Within r2SCAN, AcAgCaSi2 (space group #63) is found to have a ΔE_f of -0.56 eV/atom.
Within r2SCAN, YPtAs (space group F-43m) is found to have a ΔE_f of -1.02 eV/atom.
BeLuSi (space group #194) was studied in r2SCAN, where its ΔE_f equals -0.66 eV/atom.
In5GaN6 (space group Cm) was studied in PBE, where its ΔE_f equals 0.05 eV/atom.
As3Sn (space group #166) was studied in r2SCAN, where its ΔE_f equals -0.04 eV/atom.
Li2O4Te (space group #91) was studied in r2SCAN, where its ΔE_f equals -1.68 eV/atom.
GaLi2Mg (space group #216) was studied in PBE, where its ΔE_f equals -0.24 eV/atom.
Br3Cs2I3Sn (space group #31) was studied in r2SCAN+rVV10, where its ΔE_f equals -1.26 eV/atom.
Within r2SCAN, Ca2GeSn2Te5 (space group #166) is found to have a ΔE_f of -0.84 eV/atom.
Within r2SCAN+rVV10, Ga2MoO6 (space group #162) is found to have a ΔE_f of -2.06 eV/atom.
As measured, Cl3KMn (phase not stated) has a formation enthalpy of -223.4 kcal/mol (298 K, solution calorimetry). Cl3KMn (space group #74) was studied in r2SCAN+U, where its ΔE_f equals -1.85 eV/atom.
Experimentally, SnSO4 (Pnma) has a formation enthalpy of -887 kJ/mol, or -1.53 eV/atom. Within HSE06, SnSO4 (space group Pnma) is found to have a ΔE_f of -1.40 eV/atom.
Within r2SCAN, Cu2Sb2Sr (space group #164) is found to have a ΔE_f of -0.37 eV/atom.
AlP4Sb3 (space group #115) was studied in PBE, where its ΔE_f equals 0.17 eV/atom.
Within r2SCAN+rVV10, BaO3Pb2 (space group #8) is found to have a ΔE_f of -1.71 eV/atom.
Within r2SCAN+rVV10, Cs4Fe2O5 (space group #150) is found to have a ΔE_f of -1.67 eV/atom.